Y2CoNiGa4 (space group Amm2)
functional: DFT-r2SCAN
unit-cell volume (Z = 2): 274.9 Å³

orthorhombic PaPtGe (space group Imm2)
functional: DFT-r2SCAN
unit cell volume (Z = 4): 237.1 Å³

orthorhombic FeNb2O6 (space group Pbcn)
functional: r2SCAN+U
unit cell volume: 415.8 Å³
number of atoms in the cell: 36

orthorhombic ScTi5In6 (space group Immm)
functional: DFT-r2SCAN
volume of the unit cell: 474.2 Å³
number of atoms in the cell: 24

monoclinic PtSi3C3Sn (space group Pm)
functional: DFT-r2SCAN
cell volume V: 109.3 Å³
number of atoms in the cell: 8

monoclinic Be2Zn3S2Te3 (space group Cm)
functional: PET-MAD-S 1.6 (machine-learned potential)
cell volume: 451.9 Å³
number of atoms in the cell: 20

triclinic MgFeF6 (space group P-1)
functional: r2SCAN+U
unit cell volume (8 atoms): 95.92 Å³
volume per atom: 11.99 Å³

trigonal TiGe2O6 (space group P-31m)
functional: MACE-MPA-0 (machine-learned potential)
unit cell volume (9 atoms): 89.50 Å³

hexagonal CrRh2 (space group P63/mmc)
functional: SCAN+rVV10
volume of the unit cell (6 atoms): 76.59 Å³

monoclinic Li3AlSe3 (space group Pm)
functional: DFT-r2SCAN
volume of the conventional unit cell: 582.1 Å³
number of formula units Z: 4
volume per atom: 20.79 Å³

monoclinic ZrTiGe2 (space group P2/m)
functional: optB88-vdW
cell volume V: 72.06 Å³
number of atoms in the cell: 4

tetragonal LiMnOs3 (space group P4/nmm)
functional: DFT-r2SCAN
unit cell volume: 150.8 Å³
number of formula units Z: 2

YMn6Ge6 (space group P6/mmm)
functional: DFT-r2SCAN
unit cell volume (13 atoms): 189.5 Å³

Eu2O2(SO4) (space group C2/c)
functional: HSE06+D3
volume of the unit cell (36 atoms): 435.2 Å³

monoclinic Mn2GeTaSe6 (space group Pm)
functional: r2SCAN+rVV10
cell volume V: 1798 Å³
number of formula units Z: 8

Mg16Sn16SbP31 (space group C2)
functional: r2SCANh
cell volume V: 3214 Å³
number of formula units Z: 2
volume per atom: 25.11 Å³